DFT results

| formula | symmetry | system | theory | remark | result |
|---|---|---|---|---|---|
| GaBa2HP4O14 | P-1, triclinic | - | r2SCAN | - | formation energy relative to the convex hull 0.0 meV per atom; cohesion energy 5.44 eV atom⁻¹; ρ 4.14 g cm⁻³ |
| NaNpO(PO4) | C2/c | - | r2SCAN+U | - | formation energy per atom -2.93 eV atom⁻¹ |
| Rb8I3Br4 | C2/m, monoclinic | - | r2SCAN+rVV10 | - | mean Bader basin volume V_Bader of Rb 33.1 Å3; mean Bader basin volume V_Bader of I 63.0 Å3; mean Bader basin volume V_Bader of Br 52.6 Å3 |
| Rh5Sc2GeSi2 | P4/mbm, tetragonal | - | r2SCAN | - | 4p-projected electron count per Ge site in the occupied bands 2.8; band center ε_4p − EF of occupied Ge states -4.06 eV; 3p-projected electron count per Si site in the occupied bands 2.7; band center ε_3p − EF of occupied Si states -4.94 eV |
| PaHICl | R3m | - | r2SCAN+rVV10 | - | interband contribution to ε2 at 3 eV 0.54; interband contribution to ε2 at 5 eV 3.5 |
| monoclinic ZrO2 | - | C at the O position (C_O), 4e site (0.05, 0.76, 0.02) | DD-RSH-CAM | - | charge-state transition level (4+/3+) referenced to the VBM 3.09 eV; charge-state transition level (4+/3+) under the CBM 3.08 eV; charge-state transition level (+/2−) referenced to the VBM 3.57 eV; charge-state transition level (+/2−) under the CBM 2.60 eV |
| TiMoZn2 | P4/mmm | - | r2SCAN | - | magnitude of the Mo quadrupole coupling constant 0.352 MHz; highest nuclear quadrupole resonance frequency of molybdenum 0.105 MHz; electric field gradient Vzz at Zn -5.89 ×10²¹ V/m²; Zn quadrupolar asymmetry parameter ηQ 0.36; magnitude of the Zn quadrupole coupling constant 17.4 MHz; highest nuclear quadrupole resonance frequency of zinc 5.09 MHz |
| CrMgP2O7 | C2, monoclinic | - | HSE06 | - | mean atomic volume 11.1 Å³ per atom |
| film of Pd(001) on sinoite-structured Si2N2O(010) | - | - | r2SCAN+rVV10 with HSE06 band edges | - | ΦBn 4.49 eV |
| Al8Co4Mg | I4/mmm, tetragonal | - | r2SCAN | - | plasma energy 3.39 eV; r.m.s. Fermi speed 3.78 ×10⁵ m/s; resistivity–mean free path product (ρλ) 18.0 ×10⁻¹⁶ Ω m²; lowest free-carrier plasma energy 3.09 eV; maximum plasma frequency 3.53 eV; resistivity–mean free path product along the best axis 17.0 ×10⁻¹⁶ Ω m² |
| Pt9ZnSb2 | P4/mmm | - | r2SCAN | - | electric field gradient Vzz at Zn 0.33 ×10²¹ V/m²; Zn quadrupolar asymmetry parameter ηQ 0.00; magnitude of the Zn quadrupole coupling constant 0.976 MHz; highest nuclear quadrupole resonance frequency of zinc 0.293 MHz; electric field gradient Vzz at Sb 2.15 ×10²¹ V/m²; Sb quadrupolar asymmetry parameter ηQ 0.00 |
| AlFeCuO4 | P21, monoclinic | - | r2SCAN+U shifted to the HSE06 gap | - | direct-transition absorption onset at α = 1 × 10⁴ cm⁻¹ 3.27 eV; calculated optical absorption onset relative to Eg 0.04 eV; direct-transition absorption onset at α = 10 × 10⁴ cm⁻¹ 3.31 eV; α_dir(589 nm) 0.00 per μm; ideal solar conversion efficiency of a 0.5 micron thick PV cell without phonon-assisted absorption 2.2 % |
| BaNiNp2S4 | Cmcm | - | r2SCAN | - | formation energy per atom -1.94 eV atom⁻¹ |
| AlMgLa2O6 | R-3, rhombohedral | - | HSE06 | - | calculated energy gap for one spin direction 6.34 eV |
| CdHg2Te2S | Cmc21, orthorhombic | free carriers (electrons) | r2SCAN + SOC | The undoped crystal's own electrons and holes change the coefficient by 10 μV/K or more up to 10¹⁸ per cm³ at 600 K and up to 10¹⁹ at 900 K, and the second set's often at heavier doping and lower temperature too. Those values hang on the gap, and on giving electrons and holes the same relaxation time. r2SCAN usually makes a gap too narrow. HSE06 gives these bands a gap of 0.47 eV | peak thermoelectric power factor per relaxation time at 300 K for a thermopower magnitude of 100 μV/K or more 0.49 ×10¹⁰ W/(m K² s); peak thermoelectric power factor per relaxation time at 600 K for a thermopower magnitude of 100 μV/K or more 1.7 ×10¹⁰ W/(m K² s); peak thermoelectric power factor per relaxation time at 900 K for a thermopower magnitude of 100 μV/K or more 3.5 ×10¹⁰ W/(m K² s) |
| PdSrH4 | Immm, orthorhombic | - | HSEsol | - | incompressibility 40 GPa |
| Ni3C | R-3c, rhombohedral | Re at the Ni position (Re_Ni), site fraction 1/24 | MS-B86bl | - | electronic DOS in a window of about ±0.4 eV centered on the Fermi energy 0.599 states/eV per atom |
| CuNiFe2 | Pmmm, orthorhombic | - | r2SCAN | - | average Fe Bader charge 0.29 e; average Ni Bader charge -0.32 e; average Cu Bader charge -0.25 e |
| Zn3Au2Ca | P6/mmm, hexagonal | - | Eliashberg theory (on r2SCAN's linear response, with PBEsol's spin-orbit correction) | - | Sommerfeld coefficient γ (r2SCAN, SOC-corrected where applicable) 8.89 mJ/(mol K²); Tc (anisotropic Eliashberg, r2SCAN, any SOC correction included) 2.6 K; λe-ph 0.65; superconducting Tc within the isotropic approximation to Eliashberg theory 2.1 K; superconducting gap variation across the Fermi surface (r2SCAN, SOC-corrected where applicable) 66 %; clean-limit London penetration depth (r2SCAN, with any spin-orbit correction) 39 nm |
| Bi2Sn3In2 | Pnnm, orthorhombic | - | r2SCAN+rVV10 | - | formation energy per atom 0.12 eV atom⁻¹ |
| FrN4 | P6/mmm, hexagonal | - | r2SCAN+rVV10 | - | total ms (with SOC) 1.00 μB per formula unit |
| CrLaTeO6 | P-31c, trigonal | neutral La vacancy defect (Vac_La), in the lanthanum-rich limit | r2SCAN+U | - | defect formation enthalpy ΔHf 13.25 eV |
| TlAgTe | Pnma | Ag on Tl's site, in the growth that favours it most | r2SCAN+rVV10 with HSE06 band edges | - | formation energy at the VBM for charge state 0 0.63 eV; formation energy at the VBM for charge state -1 1.71 eV; formation energy at the VBM for charge state -2 2.36 eV |
| Zn2La4O | Pbam, orthorhombic | - | r2SCAN | - | formation energy per atom -0.88 eV atom⁻¹ |
| Ir2CaBa3O9 | P-3m1, trigonal | - | r2SCAN | - | shear elastic modulus 77.3 GPa; elastic modulus 196 GPa; negative ratio of transverse to axial strain 0.27; ρ 7.73 g cm⁻³; B 142 GPa; A^U 0.16 |
| RbCuO2 | Cmcm | - | r2SCAN | - | calculated electronic band gap 1.32 eV |
| GeAs | R3m, rhombohedral | - | r2SCAN+rVV10 | - | band center ε_4p − EF of occupied As states -3.72 eV |
| Pt2KS3 | R-3m, rhombohedral | Pt vacancy defect (Vac_Pt), 9e position (0.5, 0, 0), grown under conditions most conducive to this defect | r2SCAN with HSE06 band edges | further charges may be stable | formation energy at the VBM for charge state +2 0.45 eV; formation energy at the VBM for charge state 0 1.41 eV; formation energy at the VBM for charge state -2 3.69 eV |
| BeCu2SiTe4 | I-4, tetragonal | - | HSE06 | - | calculated electronic band gap 1.34 eV |
| Zr2NbC | Cmcm, orthorhombic | - | r2SCAN+SOC | - | formation energy per atom -0.25 eV atom⁻¹ |
| GaMg2AgTe4 | I-42m, tetragonal | antisite Ga on the Mg sublattice (Ga_Mg), in the growth regime where the defect forms most readily | r2SCAN+rVV10 with HSE06 band edges | - | formation energy at the VBM for charge state +1 -0.72 eV; formation energy at the VBM for charge state -1 2.67 eV |
| La2BC2 | C2/m | - | r2SCAN | elastically unstable | ρ 5.99 g cm⁻³ |